First-principles data

Formula & Space group & System & Functional & Remark & S (600 K, doping 1e+18 cm⁻³) [uV/K] & S (600 K, doping 1e+19 cm⁻³) [uV/K] & S (600 K, doping 1e+20 cm⁻³) [uV/K] & S (600 K, doping 1e+21 cm⁻³) [uV/K] \\
\hline
In2Sn3S7 & P21/m & electrons & r2SCAN + spin-orbit coupling & The undoped crystal's own electrons and holes change the coefficient by 10 μV/K or more up to 10¹⁸ per cm³ at 600 K and up to 10¹⁹ at 900 K, and the second set's often at heavier doping and lower temperature too. Those values hang on the gap, and on giving electrons and holes the same relaxation time. r2SCAN usually makes a gap too narrow. HSE06 gives these bands a gap of 1.02 eV & -596 & -435 & -242 & -77 \\
nitratine (NaNO3) & R-3c & electrons & r2SCAN + spin-orbit coupling & - & -712 & -514 & -317 & -134 \\
rhombohedral Ge7SnTe8 & No. 160 & mobile holes (h⁺) & r2SCAN + spin-orbit coupling & The undoped crystal's own electrons and holes change the coefficient by 10 μV/K or more up to 10¹⁸ per cm³ at 600 K and up to 10¹⁹ at 900 K, and the second set's often at heavier doping and lower temperature too. Those values hang on the gap, and on giving electrons and holes the same relaxation time. r2SCAN usually makes a gap too narrow. HSE06 gives these bands a gap of 0.53 eV & 307 & 362 & 190 & 48 \\
monoclinic BiCaCuS3 & No. 11 & mobile electrons & r2SCAN + spin-orbit coupling & The undoped crystal's own electrons and holes change the coefficient by 10 μV/K or more up to 10¹⁸ per cm³ at 600 K and up to 10¹⁹ at 900 K, and the second set's often at heavier doping and lower temperature too. Those values hang on the gap, and on giving electrons and holes the same relaxation time. r2SCAN usually makes a gap too narrow. HSE06 gives these bands a gap of 1.22 eV & -348 & -388 & -200 & -57 \\